First-principles data

compound & symmetry & case & functional & remark & total magnetic moment per cell [μB] & maximum atom-resolved spin moment [μB] \\
\hline
Ga$_2$MnS$_3$Te & P1 & neutral Ga on the Te site, simulation box of 35 atoms & DFT (LDA) & - & 24 & 4.307 \\
wolframite-type MoMgO$_4$ & - & Sc atom occupying a Mo lattice site, 1/4 substitution & SCAN+rVV10 & - & 3 & 0.708 \\
CsRb2MgBr5 & Immm & Ca substituting for Rb, 1 in 8 & DFT (LDA) & doubtful & 0.239 & 0.020 \\
Y$_2$SiMoO$_8$ & C2 & neutral interstitial Mo, simulation box of 24 atoms & DFT-PBEsol & doubtful: it relaxed to a cell whose proportions differ from the given one's by over 8% & 0.391 & 0.288 \\